ScYCTe (P-6m2, #187) / DFT-r2SCAN / electrons per atom (filled shells, Te 5p): 4.6 / band centre from the Fermi level (filled shells, Te 5p): -3.21 eV
Ni9TiHf2 (P4/mmm, #123) / DFT-r2SCAN / electrons per atom (filled shells, Hf 5d): 3.3 / band centre from the Fermi level (filled shells, Hf 5d): -4.01 eV / electrons per atom (filled shells, Ti 3d): 2.9 / band centre from the Fermi level (filled shells, Ti 3d): -3.45 eV / electrons per atom (filled shells, Ni 3d): 8.8 / band centre from the Fermi level (filled shells, Ni 3d): -2.81 eV